Calculated properties

At the r²SCAN level, tetragonal LaNi2P2 (I4/mmm, No. 139) shows a percent change in lattice parameter a per 1% change in volume of 0.09 and a relative change in cell parameter c (%) for a relative volume change of 1% of 0.82.
At the r²SCAN level, orthorhombic Si2(CN2)N2 (Aea2, No. 41) shows a percent change in lattice parameter a per 1% change in volume of 0.53, a per cent change in b-axis length for a unit-cell volume change of 1 per cent of 0.04 and a relative change in cell parameter c (%) for a relative volume change of 1% of 0.43.
According to r²SCAN, hexagonal DyNiP (P63/mmc, No. 194) has a percent change in lattice parameter a per 1% change in volume of 0.22 and a relative change in cell parameter c (%) for a relative volume change of 1% of 0.56.
At the r²SCAN level, beta-BaCu2S2 shows a percent change in lattice parameter a per 1% change in volume of 0.34 and a relative change in cell parameter c (%) for a relative volume change of 1% of 0.31.
According to r²SCAN, tetragonal ZnP4 (zinc tetraphosphide) (P41212, No. 92) has a percent change in lattice parameter a per 1% change in volume of 0.34 and a relative change in cell parameter c (%) for a relative volume change of 1% of 0.31.
At the r²SCAN level, rhombohedral BaNi12B6 (R-3m, No. 166) shows a percent change in lattice parameter a per 1% change in volume of 0.33 and a relative change in cell parameter c (%) for a relative volume change of 1% of 0.35.
According to r²SCAN, Na2CN2 (C2/m) has a percent change in lattice parameter a per 1% change in volume of 0.25, a per cent change in b-axis length for a unit-cell volume change of 1 per cent of 0.35 and a relative change in cell parameter c (%) for a relative volume change of 1% of 0.53.